| Compound | Space group | Functional | Remark | Result |
|---|---|---|---|---|
| Mg2TaAlB8 | P6/mmm, no. 191 | r2SCAN meta-GGA | - | magnetic moment 0.00 μB/formula unit |
| ZnRu2Se4S | Pca21, no. 29 | r2SCAN meta-GGA | - | total spin moment per formula unit 0.00 μB |
| CoCdCr4O8 | F-43m, no. 216 | HSE06 hybrid DFT | not the ground state | total magnetization 15.00 μB per formula unit |
| Be2Al3As3I4 | C2221, no. 20 | r2SCAN+rVV10 | - | total magnetic moment per formula unit 0.00 μB |